* amorphous Ni67Zr33: r2SCAN (remark: a learned potential made the glass; some cells are partly ordered; this method failed its lab check) total thermal conductivity κ at 300 K 5.17 W/mK, electronic thermal conductivity at 300 K 4.44 W/mK, phonon thermal conductivity at 300 K 0.73 W/mK
* amorphous Zr0.3Cu0.2Ni0.2Nb0.15Ti0.15: r2SCAN (remark: a learned potential made the glass; this method failed its lab check) total thermal conductivity κ at 300 K 5.09 W/mK, electronic thermal conductivity at 300 K 4.44 W/mK, phonon thermal conductivity at 300 K 0.65 W/mK